Calculated properties

| Crystal | Symmetry | Method | Result |
|---|---|---|---|
| Ta2O5 | Cmmm | PBEsol | cell volume 192.8 Å³; number of atoms in the cell 14 |
| SrZrO3 | Pnma | r2SCAN+D3 | unit cell volume (Z = 4) 275.4 Å³; volume per atom 13.77 Å³ |
| Ga₂AlP₂As | Cm | SevenNet-0 (machine-learned potential) | volume of the conventional unit cell (12 atoms) 260.5 Å³; volume per atom 21.70 Å³ |
| LaSiGeTaO₈ | I-4m2 | r2SCAN | unit cell volume (Z = 2) 295.6 Å³ |
| Fe₂Co₂Ge | R-3m | r2SCAN | unit cell volume (hexagonal axes, 15 atoms) 174.5 Å³ |
| Mg3Zn5O8 | Cm | vdW-DF2 | cell volume V (32 atoms) 432.9 Å³ |
| Y₄PtPTe₂ | P2/m | r2SCAN+rVV10 | unit-cell volume (8 atoms) 211.0 Å³ |
| Y₂PdAu₃Zn₁₀ | Cm | PBEsol | unit cell volume (Z = 2) 547.7 Å³ |
| HfV3 | Cmmm | PBEsol | cell volume 119.9 Å³; number of atoms in the cell 8; volume per atom 14.99 Å³ |
| WSO₆ | P4mm | r2SCAN | cell volume 96.47 Å³; number of formula units Z 1 |
| Dy₂MgPd₂ | P4/mbm | PBE | unit cell volume 224.0 Å³; number of atoms in the cell 10 |
| Mg2GaBiN4 | Pmc21 | r2SCAN | cell volume 216.8 Å³; number of atoms in the cell 16; volume per atom 13.55 Å³ |
| Cu3AsSe4 | I-42m | MACE-MPA-0 (machine-learned potential) | volume of the conventional unit cell 355.9 Å³; number of formula units Z 2 |
| LaYGa₂Al₂ | P-3m1 | PET-OMat-S (machine-learned potential) | volume of the conventional unit cell 137.7 Å³; number of atoms in the cell 6 |
| Tm₂AgIn | P4/mmm | r2SCAN | volume of the unit cell 95.64 Å³; number of atoms in the cell 4; volume per atom 23.91 Å³ |
| K₄Na₄AsPCl₂ | Pm | PBEsol | unit cell volume (12 atoms) 345.8 Å³ |
| Bi₄Se₃S₃ | R3m | r2SCAN+rVV10 | cell volume V (hexagonal axes) 826.2 Å³; number of formula units Z 3 |
| Hf₃CBi | Cmcm | r2SCAN | cell volume (Z = 4) 375.2 Å³ |
| BaCd(SO₄)₂ | P-3c1 | HSE06 | unit cell volume 360.2 Å³; number of atoms in the cell 24; volume per atom 15.01 Å³ |
| In₄GaN₅ | R3m | r2SCAN | volume of the conventional unit cell (hexagonal axes) 444.4 Å³; number of formula units Z 3 |
| ScAlN2 | P3m1 | PET-MAD-S 1.6 (machine-learned potential) | conventional cell volume (8 atoms) 98.81 Å³ |
| Ba₂TcO₄ | Pbam | HSE06 | conventional cell volume 224.1 Å³; number of atoms in the cell 14 |
| Hf₃ZrO₈ | Pmm2 | SevenNet-0 (machine-learned potential) | cell volume (12 atoms) 136.6 Å³ |
| Ti₆Cu₄InPb₅ | Amm2 | HSE06 | unit cell volume (Z = 2) 591.5 Å³; volume per atom 18.49 Å³ |